| formula | space group | functional | result |
|---|---|---|---|
| Sc5PdNi4 | P4/mmm | GGA-PBEsol | unit-cell volume 156.7 Å³; number of atoms in the cell 10 |
| LaTlSSe | P-6m2 | r²SCAN | unit cell volume 247.1 Å³; number of formula units Z 2; volume per atom 30.89 Å³ |
| CsTi6W6N15 | P-31m | r²SCAN | unit cell volume 343.3 Å³; number of atoms in the cell 28 |
| LaPb2NbO6 | P4/mmm | SevenNet-l3i5 (machine-learned potential) | unit cell volume 164.6 Å³; number of atoms in the cell 10 |
| CuScSeTe | R3m | DFT-LDA | conventional cell volume (hexagonal axes) 305.7 Å³; number of atoms in the cell 12 |
| TaTe4I | P-1 | rev-vdW-DF2 | cell volume (Z = 2) 387.0 Å³ |
| ullmannite-type PdSbS | - | GGA-PBE | cell volume (12 atoms) 246.1 Å³ |
| 3R-CuInO2 | - | GGA-PBEsol | unit cell volume (hexagonal axes) 162.7 Å³; number of formula units Z 3 |
| hcp Sc | P63/mmc | PW91 | unit-cell volume (2 atoms) 48.89 Å³ |
| Tl2(C3H6)(B12H12) | P1 | r²SCAN+rVV10 | cell volume (Z = 1) 324.4 Å³; volume per atom 9.270 Å³ |
| PtIr3 | P2/m | LAK | unit cell volume (Z = 1) 61.49 Å³ |
| rocksalt CdO | - | PET-OMat-S (machine-learned potential) | cell volume (Z = 4) 109.5 Å³ |
| Cs3CuF5 | P4/mbm | r²SCAN | unit cell volume (18 atoms) 403.0 Å³ |
| ordered NaI0.5Cl1.5 | C2/m | r²SCAN | conventional cell volume 325.4 Å³; number of atoms in the cell 12; volume per atom 27.12 Å³ |
| K2PtSe2 | Immm | r²SCAN+rVV10 | unit-cell volume 263.9 Å³; number of formula units Z 2 |
| Y2CuO4 | I4/mmm | GGA-PBEsol | volume of the conventional unit cell (14 atoms) 169.1 Å³ |
| PbGe | P63/mmc | GGA-PBEsol | conventional cell volume (Z = 2) 101.8 Å³; volume per atom 25.45 Å³ |
| LiBe4H4(BH4)5 | I-4 | r²SCAN | cell volume 680.0 Å³; number of atoms in the cell 68 |
| FeO | C2/m | HSE | cell volume V 81.60 Å³; number of formula units Z 4 |
| Zr4SiN2 | Cmcm | GGA-PBEsol | unit cell volume (Z = 4) 419.7 Å³ |
| LuSc3In2F14 | Imm2 | optB88-vdW | unit cell volume (Z = 2) 600.2 Å³ |
| CrTi2VO8 | C2 | r²SCAN | unit cell volume 266.4 Å³; number of atoms in the cell 24 |
| Ga4NP3 | P3m1 | GFN1-xTB (tight binding) | volume of the conventional unit cell 162.6 Å³; number of formula units Z 1; volume per atom 20.33 Å³ |
| NiRh4Zn | C2/m | r²SCAN | volume of the unit cell (Z = 2) 158.5 Å³ |
| As2Sb2SeSTe4 | Imm2 | GGA-PBE | cell volume 561.0 Å³; number of formula units Z 2 |
| In2AsSeBr | Cmc21 | HSE | volume of the unit cell 674.0 Å³; number of atoms in the cell 20; volume per atom 33.70 Å³ |
| Lu2BiAsO8 | C2 | r²SCAN | volume of the unit cell (24 atoms) 289.7 Å³; volume per atom 12.07 Å³ |
| Ba4SiGeS4Se4 | Pm | r²SCAN | unit-cell volume 411.7 Å³; number of formula units Z 1 |
| BaAg2Ga5 | Immm | r²SCAN | volume of the conventional unit cell (Z = 2) 337.3 Å³ |
| Cu3In2GaO6 | P-3m1 | MACE-MPA-0 (machine-learned potential) | conventional cell volume 160.8 Å³; number of formula units Z 1 |
| In2Sc3P3N2 | C2/m | PET-OMAD-S (machine-learned potential) | cell volume V 333.9 Å³; number of atoms in the cell 20 |
| InAlSb2 | Amm2 | r²SCAN | volume of the unit cell 217.1 Å³; number of atoms in the cell 8 |